First-principles data

Calculations on the (110) cubic Li6MgO4 surface in No. 227 with r2SCAN meta-GGA yield a surface ionization energy of 4.65 eV.
Calculations on the (001) orthorhombic BaSr2ZnO4 surface in No. 63 (a half layer of BaZnO termination above O, from the bulk band edges) with HSE06 hybrid DFT yield a surface ionization energy of 4.96 eV.
With HSE06 hybrid DFT, we obtain for the (010) surface of Cd3Se2S in Cc (ending in Cd2SeS over Cd2SeS, from the bulk band edges) a surface ionization energy of 6.40 eV.
Calculations on the (001) surface of C3H6KO7P in P212121 (ending in H over half a plane of H, O (out of CO), H, C (out of CO), half a plane of H and CP, from the bulk band edges) with r²SCAN+rVV10 yield a surface ionization energy of 6.06 eV.
Calculations on the (100) surface of Pb3ZrTi2O9 in Pmm2 (ending in ZrTi2O6 over Pb3O3, from the bulk band edges) with r2SCAN meta-GGA yield a surface ionization energy of 5.36 eV.
With r2SCAN meta-GGA, we obtain for the (021) orthorhombic SrGd2BeO5 surface in No. 62 a surface ionization energy of 4.78 eV.
With r2SCAN meta-GGA, we obtain for the (100) tetragonal Sn2SiGe3 surface in No. 119 (H-terminated 4.2 Å slab) a surface ionization energy of 4.88 eV.
With BEEF-vdW, we obtain for the (010) monoclinic Ag2HgSnS3Te surface in No. 8 (thickness t = 16.3 Å) a surface ionization energy of 6.10 eV.